{"compound": "In9Pb2Bi9", "space_group": "R3m", "method": "DFT (r2SCAN)", "unit cell volume (hexagonal axes, 60 atoms) [Å³]": 2336}
{"compound": "HgAsP", "space_group": "P3m1, No. 156", "method": "vdW-DF2", "conventional cell volume (Z = 1) [Å³]": 91.43, "volume per atom [Å³]": 30.48}